DFT results

1. Hg<sub>4</sub>I (C2/m, monoclinic): r²SCAN+rVV10 plasma energy 3.34 eV, rms electron group velocity at E<sub>F</sub> 7.63 ×10⁵ m/s, product of resistivity and mean free path 35.8 ×10⁻¹⁶ Ω m², min. plasma freq. 2.51 eV, Drude plasma energy (maximum over directions) 4.29 eV, resistivity × MFP along the best axis 23.0 ×10⁻¹⁶ Ω m²
2. Ta<sub>2</sub>Ti<sub>3</sub>B<sub>6</sub> (Cmmm, orthorhombic): r2SCAN meta-GGA plasma energy 4.30 eV, rms electron group velocity at E<sub>F</sub> 5.04 ×10⁵ m/s, product of resistivity and mean free path 14.3 ×10⁻¹⁶ Ω m², min. plasma freq. 3.18 eV, Drude plasma energy (maximum over directions) 5.53 eV, resistivity × MFP along the best axis 8.79 ×10⁻¹⁶ Ω m²
3. La<sub>2</sub>CaP<sub>2</sub> (P4/mbm, tetragonal): r²SCAN+rVV10 plasma energy 1.77 eV, rms electron group velocity at E<sub>F</sub> 3.06 ×10⁵ m/s, product of resistivity and mean free path 50.6 ×10⁻¹⁶ Ω m², min. plasma freq. 1.69 eV, Drude plasma energy (maximum over directions) 1.81 eV, resistivity × MFP along the best axis 46.3 ×10⁻¹⁶ Ω m²
4. ZnCoLa<sub>3</sub> (C2/m, monoclinic): r2SCAN meta-GGA plasma energy 2.16 eV, rms electron group velocity at E<sub>F</sub> 2.69 ×10⁵ m/s, product of resistivity and mean free path 30.5 ×10⁻¹⁶ Ω m², min. plasma freq. 1.85 eV, Drude plasma energy (maximum over directions) 2.34 eV, resistivity × MFP along the best axis 27.1 ×10⁻¹⁶ Ω m²
5. Ga<sub>6</sub>Y<sub>2</sub>Ba (P6/mmm, hexagonal): r2SCAN meta-GGA plasma energy 3.42 eV, rms electron group velocity at E<sub>F</sub> 4.75 ×10⁵ m/s, product of resistivity and mean free path 22.0 ×10⁻¹⁶ Ω m², min. plasma freq. 3.05 eV, Drude plasma energy (maximum over directions) 3.59 eV, resistivity × MFP along the best axis 21.0 ×10⁻¹⁶ Ω m²
6. Ga<sub>7</sub>Zn<sub>5</sub>La (Imm2, orthorhombic): r2SCAN meta-GGA plasma energy 6.19 eV, rms electron group velocity at E<sub>F</sub> 8.65 ×10⁵ m/s, product of resistivity and mean free path 11.8 ×10⁻¹⁶ Ω m², min. plasma freq. 6.10 eV, Drude plasma energy (maximum over directions) 6.30 eV, resistivity × MFP along the best axis 11.5 ×10⁻¹⁶ Ω m²
7. Ga<sub>2</sub>NiY (Cmmm, orthorhombic): r2SCAN meta-GGA plasma energy 4.95 eV, rms electron group velocity at E<sub>F</sub> 6.06 ×10⁵ m/s, product of resistivity and mean free path 12.5 ×10⁻¹⁶ Ω m², min. plasma freq. 2.36 eV, Drude plasma energy (maximum over directions) 5.99 eV, resistivity × MFP along the best axis 8.42 ×10⁻¹⁶ Ω m²
8. AlPt<sub>6</sub>Mg (P4/mmm, tetragonal): r2SCAN meta-GGA plasma energy 5.60 eV, rms electron group velocity at E<sub>F</sub> 4.95 ×10⁵ m/s, product of resistivity and mean free path 8.52 ×10⁻¹⁶ Ω m², min. plasma freq. 5.49 eV, Drude plasma energy (maximum over directions) 5.66 eV, resistivity × MFP along the best axis 8.29 ×10⁻¹⁶ Ω m²
9. Zn<sub>4</sub>Ni<sub>2</sub>Ba<sub>3</sub> (C2/m, monoclinic): r2SCAN meta-GGA plasma energy 3.03 eV, rms electron group velocity at E<sub>F</sub> 3.60 ×10⁵ m/s, product of resistivity and mean free path 21.2 ×10⁻¹⁶ Ω m², min. plasma freq. 2.16 eV, Drude plasma energy (maximum over directions) 3.59 eV, resistivity × MFP along the best axis 17.2 ×10⁻¹⁶ Ω m²
10. GaPt<sub>4</sub>Ti<sub>5</sub> (P4/mmm, tetragonal): r2SCAN meta-GGA plasma energy 3.99 eV, rms electron group velocity at E<sub>F</sub> 4.15 ×10⁵ m/s, product of resistivity and mean free path 13.6 ×10⁻¹⁶ Ω m², min. plasma freq. 3.01 eV, Drude plasma energy (maximum over directions) 4.40 eV, resistivity × MFP along the best axis 11.4 ×10⁻¹⁶ Ω m²
11. FeCoB (Fmmm): r2SCAN meta-GGA plasma energy 4.52 eV, rms electron group velocity at E<sub>F</sub> 3.70 ×10⁵ m/s, product of resistivity and mean free path 10.6 ×10⁻¹⁶ Ω m², min. plasma freq. 4.51 eV, Drude plasma energy (maximum over directions) 4.53 eV, resistivity × MFP along the best axis 9.03 ×10⁻¹⁶ Ω m²
12. Ga<sub>3</sub>IrSr (Cmcm, orthorhombic): r2SCAN meta-GGA plasma energy 3.42 eV, rms electron group velocity at E<sub>F</sub> 4.42 ×10⁵ m/s, product of resistivity and mean free path 20.7 ×10⁻¹⁶ Ω m², min. plasma freq. 3.14 eV, Drude plasma energy (maximum over directions) 3.89 eV, resistivity × MFP along the best axis 17.5 ×10⁻¹⁶ Ω m²
13. Pd<sub>6</sub>Ca<sub>2</sub>GeB (R-3m, rhombohedral): r2SCAN meta-GGA plasma energy 3.70 eV, rms electron group velocity at E<sub>F</sub> 4.95 ×10⁵ m/s, product of resistivity and mean free path 19.6 ×10⁻¹⁶ Ω m², min. plasma freq. 3.19 eV, Drude plasma energy (maximum over directions) 4.55 eV, resistivity × MFP along the best axis 13.8 ×10⁻¹⁶ Ω m²
14. CuPdHf<sub>4</sub>P<sub>2</sub> (Pm, monoclinic): r2SCAN meta-GGA plasma energy 3.16 eV, rms electron group velocity at E<sub>F</sub> 3.61 ×10⁵ m/s, product of resistivity and mean free path 19.0 ×10⁻¹⁶ Ω m², min. plasma freq. 2.01 eV, Drude plasma energy (maximum over directions) 4.46 eV, resistivity × MFP along the best axis 10.0 ×10⁻¹⁶ Ω m²
15. Ru<sub>5</sub>Zr<sub>2</sub>GeSi<sub>2</sub> (P4/mbm, tetragonal): r2SCAN meta-GGA plasma energy 2.41 eV, rms electron group velocity at E<sub>F</sub> 3.55 ×10⁵ m/s, product of resistivity and mean free path 33.7 ×10⁻¹⁶ Ω m², min. plasma freq. 1.14 eV, Drude plasma energy (maximum over directions) 3.85 eV, resistivity × MFP along the best axis 14.7 ×10⁻¹⁶ Ω m²
16. Ti<sub>6</sub>CO<sub>2</sub> (Pnnm, orthorhombic): r2SCAN meta-GGA plasma energy 2.16 eV, rms electron group velocity at E<sub>F</sub> 1.81 ×10⁵ m/s, product of resistivity and mean free path 20.9 ×10⁻¹⁶ Ω m², min. plasma freq. 1.76 eV, Drude plasma energy (maximum over directions) 2.42 eV, resistivity × MFP along the best axis 16.4 ×10⁻¹⁶ Ω m²
17. GaAg<sub>3</sub>Sr<sub>2</sub> (Pmm2, orthorhombic): r2SCAN meta-GGA plasma energy 4.20 eV, rms electron group velocity at E<sub>F</sub> 4.95 ×10⁵ m/s, product of resistivity and mean free path 16.1 ×10⁻¹⁶ Ω m², min. plasma freq. 3.93 eV, Drude plasma energy (maximum over directions) 4.66 eV, resistivity × MFP along the best axis 14.0 ×10⁻¹⁶ Ω m²
18. GaCrNb<sub>6</sub> (Pm-3, cubic): r2SCAN meta-GGA plasma energy 3.21 eV, rms electron group velocity at E<sub>F</sub> 3.34 ×10⁵ m/s, product of resistivity and mean free path 18.0 ×10⁻¹⁶ Ω m², current spin polarization 20 %
19. InTaPd<sub>2</sub> (P4/mmm, tetragonal): r2SCAN meta-GGA plasma energy 6.11 eV, rms electron group velocity at E<sub>F</sub> 5.99 ×10⁵ m/s, product of resistivity and mean free path 8.62 ×10⁻¹⁶ Ω m², min. plasma freq. 5.81 eV, Drude plasma energy (maximum over directions) 6.25 eV, resistivity × MFP along the best axis 7.76 ×10⁻¹⁶ Ω m²
20. PdCaAs (Pnma, orthorhombic): r2SCAN meta-GGA plasma energy 3.71 eV, rms electron group velocity at E<sub>F</sub> 4.72 ×10⁵ m/s, product of resistivity and mean free path 17.5 ×10⁻¹⁶ Ω m², min. plasma freq. 2.75 eV, Drude plasma energy (maximum over directions) 4.73 eV, resistivity × MFP along the best axis 10.4 ×10⁻¹⁶ Ω m²
21. Ga<sub>2</sub>SrBa<sub>2</sub> (Immm, orthorhombic): r2SCAN meta-GGA plasma energy 2.26 eV, rms electron group velocity at E<sub>F</sub> 3.64 ×10⁵ m/s, product of resistivity and mean free path 36.8 ×10⁻¹⁶ Ω m², min. plasma freq. 2.16 eV, Drude plasma energy (maximum over directions) 2.31 eV, resistivity × MFP along the best axis 34.9 ×10⁻¹⁶ Ω m²
22. Ni4InSe8 (F-43m): r2SCAN meta-GGA plasma energy 2.27 eV, rms electron group velocity at E<sub>F</sub> 3.89 ×10⁵ m/s, product of resistivity and mean free path 39.8 ×10⁻¹⁶ Ω m², current spin polarization 77 %
23. Hg<sub>3</sub>La (P6<sub>3</sub>/mmc, hexagonal): r2SCAN meta-GGA plasma energy 4.10 eV, rms electron group velocity at E<sub>F</sub> 5.05 ×10⁵ m/s, product of resistivity and mean free path 15.6 ×10⁻¹⁶ Ω m², min. plasma freq. 4.09 eV, Drude plasma energy (maximum over directions) 4.10 eV, resistivity × MFP along the best axis 15.4 ×10⁻¹⁶ Ω m²
24. Zr<sub>4</sub>PTe<sub>5</sub> (C2/m, monoclinic): r²SCAN+rVV10 plasma energy 2.23 eV, rms electron group velocity at E<sub>F</sub> 4.05 ×10⁵ m/s, product of resistivity and mean free path 42.2 ×10⁻¹⁶ Ω m², min. plasma freq. 1.04 eV, Drude plasma energy (maximum over directions) 3.25 eV, resistivity × MFP along the best axis 20.0 ×10⁻¹⁶ Ω m²